tetragonal SrAuSeF (space group P4/nmm) was studied in HSE06 hybrid DFT, where its volume of the conventional unit cell equals 160.7 Å³ and its number of formula units Z equals 2. Within BEEF-vdW, orthorhombic Cu2GeSTe2 (space group Imm2) is found to have a volume of the conventional unit cell of 302.4 Å³ and a number of formula units Z of 2. Within SevenNet-0 (machine-learned potential), MnPtCoNi5 (space group Pmmm) is found to have a volume of the conventional unit cell of 93.30 Å³ and a number of atoms in the cell of 8. tetragonal Pt3In (space group I4/mmm) was studied in DFT-LDA, where its volume of the conventional unit cell (Z = 2) equals 126.6 Å³ and its volume per atom equals 15.83 Å³. orthorhombic Y3Pd2Si (space group Pnma) was studied in r2SCAN meta-GGA, where its volume of the conventional unit cell equals 540.7 Å³, its number of atoms in the cell equals 24 and its volume per atom equals 22.53 Å³. Sc2MnS4 (space group Fd-3m) was studied in DFT (PBE), where its volume of the conventional unit cell equals 1192 Å³ and its number of atoms in the cell equals 56. Within DFT (PBEsol), Ti2HF (space group P-4m2) is found to have a volume of the conventional unit cell (4 atoms) of 44.08 Å³ and a volume per atom of 11.02 Å³. trigonal LiLaMg2Ge2 (space group P-3m1) was studied in r2SCAN meta-GGA, where its volume of the conventional unit cell equals 129.2 Å³ and its number of formula units Z equals 1. Within PW91, hexagonal Ti2P4Se (space group P-6m2) is found to have a volume of the conventional unit cell of 162.6 Å³ and a number of formula units Z of 1. Within DFT (PBEsol), rhombohedral HgCdSTe (space group R3m) is found to have a volume of the conventional unit cell (hexagonal axes) of 708.2 Å³ and a number of atoms in the cell of 24. tetragonal YAu2Ge2 (space group I4/mmm) was studied in r2SCAN meta-GGA, where its volume of the conventional unit cell (Z = 2) equals 197.7 Å³ and its volume per atom equals 19.77 Å³. BaSiP2 (space group I-42d) was studied in r²SCAN+rVV10, where its volume of the conventional unit cell (16 atoms) equals 389.6 Å³ and its volume per atom equals 24.35 Å³. Within r2SCAN meta-GGA, ScVP2O8 (space group C2/m) is found to have a volume of the conventional unit cell (24 atoms) of 269.6 Å³. cubic Mn2NbSi (space group Fm-3m) was studied in r²SCAN+rVV10, where its volume of the conventional unit cell equals 197.3 Å³, its number of formula units Z equals 4 and its volume per atom equals 12.33 Å³. orthorhombic Fe3InPb2 (space group Cmmm) was studied in HSE06 hybrid DFT, where its volume of the conventional unit cell (Z = 2) equals 251.6 Å³. Within HSE06 hybrid DFT, cubic Hf3GeO8 (space group P-43m) is found to have a volume of the conventional unit cell (Z = 1) of 125.7 Å³ and a volume per atom of 10.48 Å³. cubic Ti7Ir6Pt3N3 (space group Pm-3m) was studied in r2SCAN meta-GGA, where its volume of the conventional unit cell equals 502.4 Å³ and its number of formula units Z equals 2. Within DFT (PBEsol), PdPtSi (space group P-62m) is found to have a volume of the conventional unit cell of 127.7 Å³ and a number of formula units Z of 3. Within r2SCAN meta-GGA, monoclinic Rb2Sn2SbBi (space group Cm) is found to have a volume of the conventional unit cell of 481.7 Å³ and a number of atoms in the cell of 12. Within DFT (PBEsol), Li2NiSi (space group P63/mmc) is found to have a volume of the conventional unit cell (Z = 2) of 107.4 Å³. Sb2GaP2As (space group I4mm) was studied in MACE-MPA-0 (machine-learned potential), where its volume of the conventional unit cell (12 atoms) equals 268.3 Å³. Cu2SiS3 (space group Cmc21) was studied in B3LYP, where its volume of the conventional unit cell (24 atoms) equals 450.8 Å³. Within r²SCAN+U, monoclinic Mg2NiNb2O8 (space group C2/c) is found to have a volume of the conventional unit cell of 568.4 Å³ and a number of atoms in the cell of 52. Within DFT (PBEsol), cubic Rb2KAlF6 (space group Fm-3m) is found to have a volume of the conventional unit cell (Z = 4) of 654.1 Å³ and a volume per atom of 16.35 Å³. Within DFT (PBEsol), cubic Zr4Au4AlGa3 (space group P-43m) is found to have a volume of the conventional unit cell of 242.0 Å³ and a number of formula units Z of 1. TaAl3 (space group P4/mmm) was studied in r²SCAN+SOC, where its volume of the conventional unit cell (4 atoms) equals 65.65 Å³ and its volume per atom equals 16.41 Å³. tetragonal lithium tetrathiophosphate (Li3PS4) (space group I-42m) was studied in r2SCAN meta-GGA, where its volume of the conventional unit cell (16 atoms) equals 312.6 Å³ and its volume per atom equals 19.54 Å³. monoclinic TaTi3C4 (space group C2/m) was studied in DFT (PBEsol), where its volume of the conventional unit cell (Z = 2) equals 162.9 Å³. Within DFT (PBEsol), RuCoSi2 (space group P4/mmm) is found to have a volume of the conventional unit cell (Z = 1) of 45.72 Å³. Within r2SCAN meta-GGA, tetragonal CsKNa2Te2 (space group P4mm) is found to have a volume of the conventional unit cell of 229.2 Å³ and a number of atoms in the cell of 6. monoclinic In4Te2SeS (space group Cm) was studied in DFT (PBE), where its volume of the conventional unit cell equals 497.4 Å³, its number of atoms in the cell equals 16 and its volume per atom equals 31.09 Å³. Within DFT (PBEsol), tetragonal CaPt2P2 (space group I4/mmm) is found to have a volume of the conventional unit cell (Z = 2) of 166.3 Å³.